Simulation summary

When Pd5GaP (P4/mmm) is calculated with DFT (r2SCAN), the total magnetic moment per formula unit is 0.00 μB. We ran DFT (r2SCAN) on TlPt$_{4}$Gd (F$\bar{4}$3m) (remark: the magnetic order is undecided) and found that its magnetic moment is 0.00 μB per formula unit.